Calculations on Y4NiPbSb3 [Immm, orthorhombic] with r²SCAN yield a cell volume V of 987.8 Å³, a number of atoms in the cell of 36 and a volume per atom of 27.44 Å³.
With r2SCAN+U, we obtain for Sr2MnTiO6 [Fm-3m, cubic] a cell volume V of 456.8 Å³ and a number of atoms in the cell of 40.
With r2SCAN+rVV10, we obtain for A15 Nb3Pb [Pm-3n] a cell volume V (8 atoms) of 151.8 Å³.
Calculations on Li10ZnAgCu2 [C2, monoclinic] with PET-OMat-S (machine-learned potential) yield a cell volume V (Z = 2) of 434.7 Å³.
With HSE06, we obtain for MoNi2Al [P4/mmm, tetragonal] a cell volume V of 48.59 Å³ and a number of formula units Z of 1.
Calculations on MgICl [P-3m1, trigonal] with r2SCAN+rVV10 yield a cell volume V (6 atoms) of 167.9 Å³.
With PET-MAD-S 1.6+D3(BJ) (machine-learned potential), we obtain for silver aluminate (AgAlO2) [Pna21, orthorhombic] a cell volume V of 202.3 Å³ and a number of formula units Z of 4.
With PBEsol, we obtain for AlB2-type chromium diboride a cell volume V of 22.18 Å³ and a number of atoms in the cell of 3.
With PET-OMat-S (machine-learned potential), we obtain for titanium disulfide (TiS2) [I4/m, tetragonal] a cell volume V (24 atoms) of 542.2 Å³.
Calculations on Ta2Te2Se [C2/m, monoclinic] with r2SCAN+rVV10 yield a cell volume V (Z = 4) of 498.4 Å³.
With r2SCAN+rVV10, we obtain for ScZr [P-6m2] a cell volume V of 47.44 Å³ and a number of formula units Z of 1.
Calculations on V2NiP [I-4, tetragonal] with PBE yield a cell volume V of 393.6 Å³, a number of atoms in the cell of 32 and a volume per atom of 12.30 Å³.
Calculations on Na2NiIO6 [P21/c, monoclinic] with r2SCAN+U yield a cell volume V of 219.6 Å³ and a number of atoms in the cell of 20.
Calculations on MoHfFeAl [P4mm, tetragonal] with SevenNet-0 (machine-learned potential) yield a cell volume V (Z = 1) of 64.16 Å³.
Calculations on Ba5Ga3 [I4/mcm, tetragonal] with r²SCAN yield a cell volume V (32 atoms) of 1299 Å³.
With PBE, we obtain for Mn9B2Ge4 [I-42m, tetragonal] a cell volume V of 353.7 Å³ and a number of atoms in the cell of 30.